Crystal & Symmetry & Functional & Remark & Result \\
\hline
Ga5N3PAs & Imm2 & PBEsol & - & volume of the conventional unit cell 296.1 Å³; number of formula units Z 2; volume per atom 14.81 Å³ \\
TiAgAl & I4mm, #107 & PBEsol & - & unit cell volume 95.59 Å³; number of atoms in the cell 6; volume per atom 15.93 Å³ \\
Li$_2$ThP$_2$ & P-3m1, #164 & r2SCAN+rVV10 & - & unit cell volume (5 atoms) 103.0 Å³ \\
CsLu7S11 & Cmce & PBE & - & unit cell volume 3914 Å³; number of atoms in the cell 152 \\
RbNa(SH)2 & I4/m & r2SCAN & - & cell volume V 507.4 Å³; number of formula units Z 4 \\
CdZnS2 & P-4m2 & LDA & - & unit cell volume 85.65 Å³; number of formula units Z 1; volume per atom 21.41 Å³ \\
alpha-BiB$_3$O$_6$ & C2, #5 & r2SCANh & - & unit cell volume (Z = 2) 225.8 Å³; volume per atom 11.29 Å³ \\
GaAl$_2$N$_2$P & P2$_1$, #4 & PBE & - & cell volume V 163.8 Å³; number of formula units Z 2; volume per atom 13.65 Å³ \\
MgHgS$_2$ & P4/mmm, #123 & r2SCAN & - & unit cell volume 78.55 Å³; number of formula units Z 1 \\
MnFeCo$_6$ & P4/mmm, #123 & PBEsol & doubtful & unit-cell volume (8 atoms) 83.24 Å³; volume per atom 10.40 Å³ \\
AlPO$_4$ & P-42$_1$m, #113 & SevenNet-0 (machine-learned potential) & - & volume of the unit cell (12 atoms) 98.23 Å³ \\
Ge$_8$Te$_7$Se & R3m, #160 & r2SCAN+D4 & - & cell volume V (hexagonal axes) 1319 Å³; number of formula units Z 3; volume per atom 27.48 Å³ \\
LaEuHf2N4 & R-3m & r2SCAN & - & unit-cell volume (hexagonal axes) 335.8 Å³; number of formula units Z 3 \\
Y$_2$Pt$_3$Pd$_3$ & Pmmm, #47 & r2SCAN & - & unit cell volume (8 atoms) 137.9 Å³ \\
full-Heusler CrCo$_2$Al & - & HSE06 & - & unit cell volume 183.6 Å³; number of formula units Z 4 \\
In5PAs4 & Imm2 & MACE-MPA-0 (machine-learned potential) & - & cell volume V 580.3 Å³; number of formula units Z 2; volume per atom 29.02 Å³ \\